Task: estimate the r2SCAN+rVV10 result for C<sub>2</sub>H<sub>3</sub>N<sub>3</sub>S [P2<sub>1</sub>/c].
Answer: vibrational free energy (50 K) 185 meV/atom, vibrational free energy (100 K) 183 meV/atom, vibrational free energy (200 K) 176 meV/atom, vibrational free energy (298 K) 165 meV/atom, vibrational free energy (600 K) 110 meV/atom and vibrational free energy (1000 K) -4 meV/atom

Q: What does r²SCAN give for Ga1 Mg1 N1 Sc2 [P4/mmm]?
A: The interband ε2 (0.5 eV) is 34, the interband ε2 (0.75 eV) is 24, the interband ε2 (1 eV) is 16, the interband ε2 (1.25 eV) is 17, the interband ε2 (1.5 eV) is 16 and the interband ε2 (2 eV) is 15.

Task: estimate the AM05 result for In2 O5 Pb2 [P4/mmm] (remark: without LO-TO splitting).
Answer: highest zone-center phonon 678 cm-1

Task: estimate the r2SCAN+rVV10 result for Fm-3m Na2O(110) on F-43m LiZnP(110).
Answer: work of separation 1.38 J/m², shortest distance across 1.85 Å and interface dipole -1.44 eV

Q: What does r2SCAN+rVV10 give for Te [Pnnm]?
A: The mean Bader basin volume (Te) is 33.1 Å³.

Q: What does r2SCAN+rVV10 give for ordered ZnTe<sub>0.2</sub>Se<sub>0.8</sub> [I-4m2]?
A: The bulk modulus is 64 GPa.

Task: estimate the r²SCAN result for Cu3 Ge18 O32 [Cm].
Answer: lowest plasma frequency of any direction 0.50 eV, highest plasma frequency of any direction 2.67 eV, plasma frequency along a 0.50 eV, plasma frequency along b 2.67 eV, plasma frequency along c 1.83 eV and root-mean-square Fermi velocity 5.38 10⁵ m/s

Task: estimate the r2SCAN shifted to the HSE06 gap result for zinc orthoborate [P-1].
Answer: onset of direct absorption at 1 per μm 5.43 eV, theoretical onset above band gap 0.58 eV, onset of direct absorption at 10 per μm 6.66 eV, direct absorption at 589 nm 0.00 per μm and efficiency of an ideal solar cell 0.5 μm thick by direct absorption 0.0 %

Task: estimate the r2SCAN with HSE06 band edges result for K on Ba's site in BaBPO5 [P3221] (remark: further charges may be stable).
Answer: zero phonon line (electron capture at charge 0) 6.11 eV, relaxation energy (electron capture at charge 0) 1.36 eV, mean phonon energy (electron capture at charge 0) 80 meV, lower bound on the Huang Rhys factor (electron capture at charge 0) 17.0, classical barrier to nonradiative capture (electron capture at charge 0) 4.14 eV and emission peak if radiative (electron capture at charge 0) 4.75 eV

Task: estimate the r²SCAN result for C8F [P-6m2].
Answer: magnetic moment 0.0 μB/atom

Q: What does r2SCAN+U give for Zn2FeSbO6 [R3]?
A: The mean Bader charge (Zn) is 1.36 e, the mean Bader charge (Fe) is 1.98 e, the mean Bader charge (Sb) is 3.05 e and the mean Bader charge (O) is -1.29 e.

Task: estimate the r²SCAN result for Au1 Cr4 Se8 [F-43m].
Answer: magnetisation 0.43 T and spin polarisation at Fermi level 25 %

Task: estimate the r²SCAN result for Au1 In2 Pd2 [Cmc2<sub>1</sub>].
Answer: interband ε2 (3 eV) 9.7 and interband ε2 (5 eV) 5.9

Task: estimate the r2SCAN with HSE06 band edges result for interstitial H in SrZrF6 [Cmme] (in the growth that favours it most).
Answer: formation energy with Fermi level in mid gap 0.76 eV

Task: estimate the r²SCAN result for the (100) surface plane of Cu2 Ir1 O5 [C2/c].
Answer: surface energy 0.8 J/m2

Q: What does r²SCAN give for the (001) surface plane of La6 Rh5 [Amm2]?
A: The surface energy is 0.7 J/m2.

Q: What does r2SCAN+rVV10 give for P-3m1 La2O2S(0001) on P-3m1 MgBe2N2(0001)?
A: The work of separation is 0.64 J/m², the shortest distance across is 1.74 Å and the interface dipole is -0.82 eV.

Q: What does r2SCAN shifted to the HSE06 gap give for Ca3 P4 Si2 [P2<sub>1</sub>/c]?
A: The refractive index at 589 nm (along a) is 3.30, the refractive index at 589 nm (along b) is 3.31 and the refractive index at 589 nm (perpendicular to the ab plane) is 3.56.

Q: What does r2SCAN+DMFT at 600 K give for O6 Os2 Ru1 [Pnnm]?
A: The magnetic ions' share of the states at the poorer edge of the gap by DMFT, taken as 0 if there is no gap or a wide band sets it is 0.00 % and the quasiparticle weight by DMFT is 0.94.

Q: What does r²SCAN give for Mn1 Pd9 Ti2 [P4/mmm]?
A: The site moments (Ti) is -0.06 μB and the site moments (Mn) is 4.22 μB.

Task: estimate the GGA-PBEsol result for In6 La1 Y1 [P-6m2].
Answer: density of states within about 0.4 eV of the Fermi level 0.404 states/eV per atom

Task: estimate the r2SCAN+U+rVV10 result for Br3 K1 Mn1 [Pnma].
Answer: largest spin moment within a sphere 4.51 μB, mean spin splitting in the top 1 eV of filled states 0.005 eV and mean spin splitting in the bottom 1 eV of empty states 0.001 eV

Task: estimate the HSE result for interstitial H in CuMg2AlSe4 [I-42m].
Answer: transition level above valence band (+1/-1) 1.43 eV and transition level below conduction band (+1/-1) 1.29 eV

Q: What does r2SCAN+U, scaled to measurement give for CaB2O4 [Pbcn]?
A: The energy of Mn²⁺'s emission from r2SCAN+U is 2.33 eV.

Q: What does DFT-LDA give for Au1 K4 P2 Rb1 [R-3m]?
A: The formation energy is -0.4 eV/atom.

Task: estimate the r2SCAN and r2SCAN+rVV10 result for rubidium magnesium chloride [P6<sub>3</sub>/mmc].
Answer: highest polar longitudinal frequency 355 cm-1

Q: What does r2SCAN+rVV10 give for Cd1 Pb5 Te6 [C2/m]?
A: The field gradient Vzz (Cd) is 1.10 ×10²¹ V/m² and the field gradient's asymmetry (Cd) is 0.05.

Task: estimate the r²SCAN result for Ge1 Li2 O2 S2 Sr1 [C2].
Answer: r2SCAN gap without the coupling 4.08 eV

Task: estimate the r²SCAN result for Ag3 Cs2 F12 Na1 [R-3].
Answer: magnetic moment 0.0 μB/atom

Task: estimate the HSE06 + SOC result for valence-band holes in Al1 B6 O18 Sr6 Y1 [R-3] (remark: The holes are so heavy that they may hop rather than move in bands, which the calculation assumes).
Answer: Seebeck coefficient at 300 K (doping 1e+18 per cm³) 790 μV/K, Seebeck coefficient at 300 K (doping 1e+19 per cm³) 592 μV/K, Seebeck coefficient at 300 K (doping 1e+20 per cm³) 393 μV/K and Seebeck coefficient at 300 K (doping 1e+21 per cm³) 194 μV/K

Q: What does r²SCAN give for Cd2 Cu1 F8 [C2/m]?
A: The formation energy is -1.9 eV/atom.

Q: What does r²SCAN give for Co5 Fe1 Ga4 [P4/mmm]?
A: The bulk modulus is 186 GPa.